cubic MgTeTh2 in Fm-3m, No. 225, wavelength: 633, thickness: 10 / PBEsol, from the optical spectrum / intraband plasma energy ħω_p: 3.85 eV
tetragonal Al2BN3 in I-4m2, No. 119 / GGA-PBEsol (remark: doubtful) / lattice thermal conductivity κ_L along c at 300 K: 42.00 W/m-K